Calculated properties

With PBE0, we obtain for Al2LiY3 (P4/mmm, tetragonal) a cell volume V of 144.2 Å³ and a number of atoms in the cell of 6. With r²SCAN, we obtain for Bi2ZnMgBa (Cmc2_1, orthorhombic) a conventional cell volume of 622.7 Å³ and a number of atoms in the cell of 20. Calculations on Zn4P2Sb3As3 (P1, triclinic) with r²SCAN yield a unit cell volume (12 atoms) of 292.1 Å³. With r²SCAN, we obtain for PdTe5 (P2/m, monoclinic) a unit cell volume (6 atoms) of 177.5 Å³ and a volume per atom of 29.59 Å³. With r²SCAN, we obtain for ScOsGe (P-62m) a volume of the conventional unit cell of 144.5 Å³, a number of atoms in the cell of 9 and a volume per atom of 16.06 Å³. Calculations on TiOF2 (P4/mmm, tetragonal) with LDA yield a cell volume V of 54.20 Å³ and a number of formula units Z of 1. With PBEsol, we obtain for CuRhZr4 (Cmmm, orthorhombic) a cell volume (Z = 2) of 224.5 Å³. With r²SCAN, we obtain for Ga6ZnNi4Ge2 (R-3m, rhombohedral) a cell volume (hexagonal axes, Z = 3) of 562.8 Å³. With rSCAN, we obtain for Pt3Pd3GeSi2 (Amm2) a unit-cell volume of 266.5 Å³, a number of atoms in the cell of 18 and a volume per atom of 14.81 Å³. With r²SCAN+rVV10, we obtain for Cu4Bi5S10 (C2/m, monoclinic) a cell volume V (Z = 2) of 818.1 Å³. Calculations on AlI3 (P21/c) with PBEsol yield a volume of the unit cell of 669.9 Å³ and a number of formula units Z of 4. Calculations on SnS2 (Fd-3m, cubic) with rev-vdW-DF2 yield a unit cell volume of 1127 Å³ and a number of formula units Z of 16. Calculations on KCsH2I4 (I422, tetragonal) with HSE06 yield a volume of the conventional unit cell (16 atoms) of 649.6 Å³. Calculations on PtOsRe6 (P-6m2, hexagonal) with r²SCAN yield a unit cell volume (8 atoms) of 116.7 Å³ and a volume per atom of 14.59 Å³. Calculations on Sc4AsSe3 (I4/mmm, tetragonal) with r²SCAN yield a cell volume of 326.7 Å³, a number of formula units Z of 2 and a volume per atom of 20.42 Å³. With HSE06, we obtain for MoBa3N4 (Pbca, orthorhombic) a unit cell volume (Z = 8) of 1377 Å³. With LDA, we obtain for AgAu4 (I4/mmm, tetragonal) a cell volume of 166.7 Å³, a number of atoms in the cell of 10 and a volume per atom of 16.67 Å³. Calculations on PtTiSi (P-62m, hexagonal) with LDA yield a conventional cell volume (Z = 3) of 128.9 Å³. With r²SCAN, we obtain for Pd3Ag4 (Immm) a unit cell volume (14 atoms) of 226.1 Å³. With rev-vdW-DF2, we obtain for In2CAt2 (P-3m1, trigonal) a cell volume (Z = 1) of 133.0 Å³. Calculations on LiOH (P1, triclinic) with r²SCAN+rVV10 yield a volume of the unit cell of 91.32 Å³, a number of atoms in the cell of 12 and a volume per atom of 7.610 Å³. Calculations on AuScSrSe3 (P2_1/m, monoclinic) with PET-OMAD-S (machine-learned potential) yield a unit cell volume (Z = 2) of 279.0 Å³. With r²SCAN+D3(BJ), we obtain for Hf3S5Te (P31m) a unit cell volume of 218.1 Å³ and a number of formula units Z of 1. Calculations on Al4ZnAs4S (R3m, rhombohedral) with r²SCAN yield a cell volume (hexagonal axes) of 668.6 Å³, a number of atoms in the cell of 30 and a volume per atom of 22.29 Å³. Calculations on NbVSi4 (C2/m, monoclinic) with PBEsol yield a conventional cell volume of 162.5 Å³ and a number of atoms in the cell of 12. Calculations on KC2S2 (I4/mmm, tetragonal) with PET-MAD-S 1.6 (machine-learned potential) yield a unit cell volume of 478.1 Å³ and a number of atoms in the cell of 20. With r²SCAN, we obtain for InCa2NaCl6 (R3, rhombohedral) a volume of the conventional unit cell (hexagonal axes, 30 atoms) of 850.8 Å³. Calculations on Eu4LaO5 (I4/mmm, tetragonal) with r²SCAN yield a unit cell volume of 325.4 Å³ and a number of atoms in the cell of 20. With MACE-MPA-0 (machine-learned potential), we obtain for Ge6Se5Te (C2/m, monoclinic) a cell volume V (24 atoms) of 571.5 Å³. Calculations on InCuTe2 (I-42d, tetragonal) with LDA yield a unit cell volume of 469.0 Å³, a number of formula units Z of 4 and a volume per atom of 29.31 Å³. Calculations on Zn2NiY3 (Pnma, orthorhombic) with r²SCAN yield a conventional cell volume (Z = 4) of 534.0 Å³. Calculations on Cd2Mg2S3Se (R3m, rhombohedral) with PET-OMat-S (machine-learned potential) yield a unit cell volume (hexagonal axes, 24 atoms) of 611.7 Å³.